With r²SCAN+rVV10, we obtain for BaHgI2 (Fm-3m) a cell volume of 597.8 Å³, a number of atoms in the cell of 16 and a volume per atom of 37.36 Å³.

Calculations on In3GaSe3S (Cm) with rev-vdW-DF2 yield a volume of the conventional unit cell of 444.6 Å³ and a number of formula units Z of 2.

Calculations on Cs3SbSe4 (Cmc21) with r²SCAN+rVV10 yield a conventional cell volume (Z = 4) of 1280 Å³.

With r²SCAN+D3(BJ), we obtain for triclinic C3S8 (P-1, #2) a unit cell volume of 451.0 Å³, a number of formula units Z of 2 and a volume per atom of 20.50 Å³.

With optPBE-vdW, we obtain for OsAs6O12 (R-3) a volume of the conventional unit cell (hexagonal axes, 57 atoms) of 847.2 Å³.

With DFT (LDA), we obtain for AgAuAl2O4 (P-6m2) a unit-cell volume of 86.24 Å³, a number of formula units Z of 1 and a volume per atom of 10.78 Å³.

Calculations on orthorhombic SrSi4O9 (Ima2, #46) with DFT-r2SCAN yield a unit-cell volume of 794.1 Å³ and a number of atoms in the cell of 56.

With DFT-r2SCAN, we obtain for tetragonal BaScSe2F (P4/mmm, #123) a volume of the conventional unit cell (Z = 1) of 119.6 Å³.

Calculations on CsCr2F5 (Cmmm) with r²SCAN+U yield a unit cell volume (Z = 2) of 249.1 Å³.

With DFT-r2SCAN, we obtain for orthorhombic NiSbSe (Pmn21, #31) a conventional cell volume (6 atoms) of 117.4 Å³ and a volume per atom of 19.56 Å³.

With DFT-PBEsol, we obtain for hexagonal Zr3O (P6322, #182) a unit-cell volume of 139.4 Å³ and a number of atoms in the cell of 8.

Calculations on Ag4Al5 (P-1) with DFT-r2SCAN yield a unit cell volume of 147.5 Å³, a number of atoms in the cell of 9 and a volume per atom of 16.39 Å³.